r2SCAN predicts that Li<sub>4</sub>WO<sub>5</sub> (P-1) has an average Bader charge of Li of 0.90 e, an average Bader charge of W of 3.09 e and an average Bader charge of O of -1.34 e. r2SCAN predicts that MgZn<sub>3</sub>O<sub>4</sub> (Pmn2<sub>1</sub>) has an average Bader charge of Mg of 1.74 e, an average Bader charge of Zn of 1.27 e and an average Bader charge of O of -1.39 e. r2SCAN gives V<sub>5</sub>Zn (Cmmm) an average Bader charge of V of 0.10 e and an average Bader charge of Zn of -0.51 e. r2SCAN+U gives CrV<sub>2</sub>O<sub>6</sub> (P-1) an average Bader charge of Cr of 1.94 e, an average Bader charge of V of 2.25 e and an average Bader charge of O of -1.07 e. r2SCAN gives ZnPt(CN)4 (P42/mcm) an average Bader charge of Zn of 1.39 e, an average Bader charge of Pt of 0.69 e, an average Bader charge of C of 0.95 e and an average Bader charge of N of -1.47 e. r2SCAN+rVV10 gives C<sub>5</sub>H<sub>6</sub>N<sub>4</sub>OS (C2/c) an average Bader charge of C of 0.79 e, an average Bader charge of H of 0.44 e, an average Bader charge of O of -1.25 e, an average Bader charge of N of -1.33 e and an average Bader charge of S of -0.04 e. r2SCAN gives Hf5Rh2In4 (Pbam) an average Bader charge of Hf of 1.26 e, an average Bader charge of Rh of -1.83 e and an average Bader charge of In of -0.66 e. r2SCAN+rVV10 predicts that KNaAsSe<sub>3</sub> (Cmcm) has an average Bader charge of K of 0.82 e, an average Bader charge of Na of 0.85 e, an average Bader charge of As of 0.51 e and an average Bader charge of Se of -0.73 e.